DFT results

With r2SCAN, we obtain for YAg3F7 [#8] a (ρλ)_max (worst transport axis) of 410 ×10⁻¹⁶ Ω m² and a spin polarization of the current of -100 %. With r2SCAN, we obtain for Ta2MoRh [#123] an ε″ (interband, 0.5 eV) of 51, an ε″ (interband, 0.75 eV) of 39, an ε″ (interband, 1 eV) of 36, an ε″ (interband, 1.25 eV) of 33, an ε″ (interband, 1.5 eV) of 35 and an ε″ (interband, 2 eV) of 32. Calculations on interstitial H in Hf3N4 [C2/m] with r2SCAN (remark: may include the filling of a band) yield a binding energy E_b of one inserted H atom of -0.30 eV. With r2SCAN, we obtain for a neutral H interstitial in SnGeO2 [P4/nmm] (32-atom cell, from the pure elements) (remark: doubtful: it includes the strain energy of another functional's geometry) a formation enthalpy of 1.31 eV. With HSE06 with spin–orbit coupling, we obtain for holes in 2H-molybdenum(IV) sulfide a maximum PF/τ at 300 K of 3.6 ×10¹⁰ W/(m K² s), a maximum PF/τ at 600 K of 11 ×10¹⁰ W/(m K² s) and a maximum PF/τ at 900 K of 19 ×10¹⁰ W/(m K² s). Calculations on BaAu2Zn9 [#141] with r2SCAN yield an ε_1 at 633 nm of -11 and an imaginary part of the dielectric function at 633 nm of 29. With r2SCAN+rVV10, we obtain for rubidium lead trichloride (RbPbCl3) [#160] a volume per atom of 49.1 Å3/atom. With r2SCAN, we obtain for Y2Ga2Al3 [C2/m] an average interband contribution to Im(ε) in the 800–2500 nm range of 38. Calculations on V(Sn) in Cu2ZnSnSeS3 [#1] (optimal growth conditions for forming the defect) with r2SCAN with HSE06 band edges (remark: further charges may be stable) yield a formation energy ΔE_f with the Fermi level at the center of the bandgap of 3.36 eV. Calculations on N(Se) in RbAgSe4 [#19] (4a position with (x, y, z) = (0.14, 0.36, 0.82)) with HSE06 yield a (0/+) charge transition level above the VBM of 0.29 eV, a (0/+) charge transition level below the CBM of 1.65 eV, a (-/0) charge transition level above the VBM of 1.25 eV and a (-/0) charge transition level below the CBM of 0.69 eV. With r2SCAN, we obtain for Sc4CBi2 [I4/mmm] a free-carrier plasma energy without interband screening of 2.56 eV, a smallest principal Drude plasma energy ħω_p of 1.99 eV, an energy of the lowest plasmon mode of 15.01 eV, an opaque-surface solar absorptance α_sol of 57 %, a VLT (10 nm film) of 40 % and a spectral width of the hyperbolic regime of 0.00 eV. Calculations on Pd4Pt3P2 [#2] with r2SCAN yield a C45 of 18.6 GPa, a C46 of 7.3 GPa and a C56 of -1.5 GPa. With r2SCAN+U+rVV10, we obtain for Co(H3PO4)2(H2PO4)2 [#2] a net magnetization of 0.10 Bohr magnetons per atom. Experiment gives AsI3 (R-3) a formation enthalpy of -13.7 kcal/mol (298 K). With PBE, we obtain for arsenic(III) iodide (AsI3) [#148] (remark: it relaxed far from the starting structure) a formation energy per atom of -0.20 eV/atom. Calculations on Hf3Fe8Zn [#160] with r2SCAN yield a bulk modulus K of 142 GPa. With HSE06, we obtain for Tl8HfMo6O24 [#12] a computed minimum direct energy gap of 4.41 eV, a bandgap calculated with spin–orbit coupling (SOC) of 4.27 eV and a computed E_g^dir (with SOC) of 4.27 eV. Calculations on chromium ditelluride (CrTe2) [#64] with r2SCAN+rVV10 yield a (ρλ)_max (worst transport axis) of 46.4 ×10⁻¹⁶ Ω m² and a spin polarization of the current of 14 %. With r2SCAN, we obtain for a randomly mixed alloy of Zr5Pt0.75Sb2.25 [#193] a formation energy per atom of -0.80 eV/atom. With r2SCAN, we obtain for a (011)-oriented Zr3NiIr2GaAl2 surface [#38] (terminated by half a layer of Ga, with Ir beneath) an electron work function of 4.34 eV. Calculations on CaSe2 [C2/c] with AM05 yield a volume per atom of 25.3 Å3/atom. With r2SCAN+rVV10, we obtain for Pr2O2S(0001) (P-3m1)/CuGaSe2(101) (I-42d) a work of separation per unit area of 0.473 J/m^2, a d_min (film–substrate) of 1.94 Å and an interface dipole potential step ΔV of -1.03 eV. Calculations on Ti4CuGa3Ge2 [P2/m] (spin-orbit: if heavy) with phonons alone in r2SCAN, at 300 K yield a ρ_ph(300 K) from r2SCAN with any SOC correction of 38.54 μΩ·cm and a conduction-electron mean free path at 300 K calculated with r2SCAN plus any correction for spin-orbit interaction of 4.7 nm. Calculations on MgSb2O2(PO4)2 [#1] with HSE06 yield a computed minimum direct energy gap of 4.06 eV, a bandgap calculated with spin–orbit coupling (SOC) of 3.90 eV and a computed E_g^dir (with SOC) of 4.05 eV. Calculations on NiCoMnSe3 [#11] with r2SCAN+rVV10 yield a net magnetization of 0.00 Bohr magnetons per atom. With r2SCAN shifted to the HSE06 gap, we obtain for K3Na2NpO6 [#12] a static refractive index n(0) of 1.83, an ε_inf of 3.36, a refractive index at 589 nm of 1.88, a Δn(λ → ∞) of 0.008, an optical birefringence at 589 nm of 0.007 and an Abbe value of 22. Calculations on Sr2Pt4InGe3 [#115] with r2SCAN yield a computed band gap of 0.00 eV. Calculations on W3B2 [#127] with r2SCAN yield a density of 16.60 g/cc, an energy relative to competing phases of 33 meV per atom, a cohesive energy E_c of 7.53 eV/atom and a N(E_F) of 0.40 per eV per atom. Calculations on KNa2GaO3 [#62] with r2SCAN (remark: without LO-TO splitting) yield a highest Γ-point phonon frequency of 750 cm^-1. Calculations on RbNb4Br11 [#51] with r2SCAN+rVV10 yield a bulk modulus K of 30 GPa. Calculations on Tl2ZnNiF6 [#123] with r2SCAN+U yield an abs(m_spin) on Ni (SOC) of 1.76 Bohr magnetons. Calculations on ruthenium(VIII) oxide (RuO4) [#121] (at p = 3 GPa) with HSE06+D3 yield a volume change of -16.72 %. Calculations on KHgBrF2 [#11] with r2SCAN+rVV10 shifted to the HSE06 gap yield a static refractive index n(0) of 1.72, an ε_inf of 2.97, a refractive index at 589 nm of 1.76, a Δn(λ → ∞) of 0.198, an optical birefringence at 589 nm of 0.224 and an Abbe value of 25.